amorphous aluminum yttrium hafnium oxynitride (Al0.76Y0.14Hf0.1O0.711N0.559); r2SCAN with HSE06's shift (remark: a learned potential made the glass); theoretical Tauc optical gap: 4.262 eV; optical constant n at 633 nm: 1.998
BiCoRuO6 (P312, No. 149); r2SCAN; average spin moment per Ru atom including induced moments: 2.04 μ_B
Ba2CoBr6 (P21/c, No. 14); HSE06; largest sphere-integrated Co moment magnitude: 2.68 μ_B
Na2AsH (I4mm, No. 107); LDA; formation energy: -0.36 eV per atom
ScRhO3 (P21/c, No. 14), (001) facet, top layer half a layer of O, then Sc, Sc, 2 O, 2 O, 4 Rh, 2 O, 2 O, Sc, Sc and 4 O, from the bulk band edges; r2SCAN; surface EA: 3.35 eV
ScNbO4 (Pnc2), interstitial O, in the growth that favours it most; r2SCAN with HSE06 band edges; midgap formation energy: 2.51 eV
Pd5Pt5Al2 (C2/m, No. 12); r2SCAN; plasma frequency: 4.40 eV; r.m.s. Fermi speed: 3.91 ×10⁵ m/s; λ × ρ0: 11.3 ×10⁻¹⁶ Ω m²; lowest free-carrier plasma energy: 2.92 eV; Drude plasma energy (maximum over directions): 5.04 eV; resistivity scaling figure of merit ρλ for the best axis: 9.14 ×10⁻¹⁶ Ω m²
LaScCu2Si2 (P-3m1, No. 164); r2SCAN; imaginary part of the interband dielectric function at 3 eV: 10; imaginary part of the interband dielectric function at 5 eV: 8.2
PbP (P-3m1); LDA (remark: doubtful); density of states within about 0.2 eV of the Fermi energy: 0.544 states/eV per atom
NbAl3 (Pmm2); LDA; density of states within about 0.2 eV of the Fermi energy: 0.371 states/eV per atom; Fermi velocity averaged over the Fermi surface: 3.899 10⁵ m/s
Ti3C (Fddd, No. 70); r2SCAN; crystal density: 4.43 g cm⁻³; energy relative to competing phases: 102 meV/atom; E_coh per atom: 5.88 eV per atom; density of states at the Fermi energy: 0.70 per eV per atom
BaSrNiMoO6 (F-43m, No. 216); r2SCAN; maximum local spin moment: 1.672 μ_B